Calculated properties

compound & space group & case & functional & remark & highest power factor over relaxation time (300 K) [×10¹⁰ W/(m K² s)] & highest power factor over relaxation time (600 K) [×10¹⁰ W/(m K² s)] & highest power factor over relaxation time (900 K) [×10¹⁰ W/(m K² s)] \\
\hline
Pd(AsF6)2 & P-1, No. 2 & electron carriers & r²SCAN + SOC & The undoped crystal's own electrons and holes change the coefficient by 10 μV/K or more up to 10¹⁸ per cm³ at 600 K and up to 10¹⁹ at 900 K, and the second set's often at heavier doping and lower temperature too. Those values hang on the gap, and on giving electrons and holes the same relaxation time. r2SCAN usually makes a gap too narrow. HSE06 gives these bands a gap of 2.97 eV; The electrons are so heavy that they may hop rather than move in bands, which the calculation assumes & 10 & 12 & 11 \\